First-principles data

Crystal & Space group & Method & Result \\
\hline
Si$_{4}$B$_{4}$O$_{7}$N$_{4}$H$_{2}$ & P$\bar{1}$, No. 2 & r2SCAN & cell volume (42 atoms) 555.7 Å³; volume per atom 13.23 Å³ \\
Cu4Ag & C2/m & r2SCAN+rVV10+SOC & cell volume (10 atoms) 124.8 Å³; volume per atom 12.48 Å³ \\
BaTe$_{3}$ & P$\bar{4}$2$_{1}$m, No. 113 & PET-OMat-S (machine-learned potential) & cell volume 286.2 Å³; number of atoms in the cell 8 \\
Cs$_{2}$WO$_{2}$F$_{4}$ & C2/m, No. 12 & r2SCAN+D3(BJ)-ATM & cell volume (Z = 2) 338.6 Å³ \\
In$_{2}$AlSb$_{3}$ & P3m1, No. 156 & r2SCAN+rVV10 & cell volume (6 atoms) 196.4 Å³ \\
rhombohedral perovskite BiAlO$_{3}$ & - & HSE06 & cell volume (hexagonal axes) 333.0 Å³; number of formula units Z 6 \\
Ca3Hf2PbO9 & P-3m1 & PBEsol & cell volume 210.8 Å³; number of formula units Z 1 \\
ZnBiO$_{2}$I & I4mm, No. 107 & PBEsol & cell volume (10 atoms) 193.8 Å³ \\
ordered InSbTe$_{1.5}$S$_{0.5}$Se & Pm, No. 6 & SCAN+rVV10 & cell volume (10 atoms) 321.2 Å³; volume per atom 32.12 Å³ \\
Ca$_{3}$AlO & Pm$\bar{3}$m, No. 221 & HSE06 & cell volume 113.2 Å³; number of formula units Z 1 \\
Mg$_{2}$Si & Fm$\bar{3}$m, No. 225 & HSE06 & cell volume (12 atoms) 254.5 Å³ \\
Ba5Pb3O & I4/mcm & PBE & cell volume 1449 Å³; number of formula units Z 4 \\